First-principles data

crystal  space group  theory  result
ordered AlP<sub>0.75</sub>As<sub>0.25</sub>  R3m  GFN1-xTB (tight binding)  unit-cell volume (hexagonal axes, 24 atoms) 515.2 Å³
Al2 Ga2 S3 Se3  Cm  PET-OMAD-S (machine-learned potential)  unit-cell volume 406.7 Å³; number of formula units Z 2
Al2 Ge1 Ru2  P-3m1  BEEF-vdW  unit-cell volume (Z = 1) 79.17 Å³
Cu2 Se4 Sn1 Sr1  I-42m  PET-OMAD-S (machine-learned potential)  unit-cell volume (16 atoms) 386.6 Å³; volume per atom 24.16 Å³
Lu2 S2 Te1  Immm  DFT-PBEsol  unit-cell volume (10 atoms) 271.8 Å³
Ba1 Bi1 Ni1 O6  P312  SevenNet-0 (machine-learned potential)  unit-cell volume 142.9 Å³; number of formula units Z 1
Cd1 Mg1 Te7 Zn5  Cm  DFT-r2SCAN  unit-cell volume (Z = 2) 844.7 Å³
Au2 In1 Sn1  P4/mmm  DFT-PBEsol  unit-cell volume 82.67 Å³; number of formula units Z 1